Crystal	Symmetry	System	Functional	Remark	Result
Hf3Zr4N7	C2/m	neutral Hf vacancy (site 1 of 2), 42-atom cell	HSE	-	density of states within about 0.4 eV of the Fermi energy 0.247 states/eV per atom
WZrBaN4	P2_1/m	-	r²SCAN	-	average electron effective mass 1.40 mₑ
a-(TiO2)0.722(Bi2O3)0.111(PbO)0.167	-	-	r²SCAN+rVV10	a learned potential made the glass; this method failed its lab check; its conductivities tend to be low	harmonic (Allen-Feldman) thermal conductivity at 600 K 0.893 W/(m·K)
Cu4MnSe4	I-42m	-	r²SCAN	-	logarithmic derivative of the magnetic moment with respect to volume 0.67; bulk modulus (K) 67.8 GPa
Ni5Mo	P-62m	-	OFR2	-	formation energy per atom 0.0 eV/atom
Sc2CuAu	P4/mmm	-	r²SCAN	-	Cu quadrupolar coupling constant CQ (absolute value) 5.48 MHz; highest-frequency Cu NQR line 2.74 MHz
silver lanthanum molybdate	P-3m1	-	r²SCAN	-	average partial charge on silver by Bader partitioning 0.75 e; average partial charge on lanthanum by Bader partitioning 2.29 e; average partial charge on molybdenum by Bader partitioning 2.72 e; average partial charge on oxygen by Bader partitioning -1.06 e
PbCs2O3	Cmcm	-	HSE	-	theoretical smallest direct band-gap energy Eg,dir 2.89 eV; theoretical Eg (with SOC) 2.88 eV; theoretical smallest direct gap including spin–orbit coupling (SOC) 2.90 eV
Al8Fe4La	I4/mmm	-	AM05	-	total magnetic moment per atom 0.4 Bohr magnetons per atom
Co4ZrSc5	P4/mmm	-	r²SCAN	-	shear modulus 53 GPa
tungsten dichloride dioxide	Pmc2_1	Cl vacancy	HSE	further charges may be stable	(+/0) defect level above the top of the valence band 2.59 eV; (+/0) defect level below the bottom of the conduction band 0.61 eV
TaRbB2O6	Pmn2_1	-	HSE	-	theoretical band gap 5.2 eV